Computed values

| compound | space group | theory | remark | ΔH$_{mix}$ relative to ZnS (F-43m) and BeS (F-43m) [meV atom⁻¹] |
|---|---|---|---|---|
| BeZnS2 | P-4m2 | rSCAN | doubtful: it includes the strain energy of another functional's geometry | 34.26 |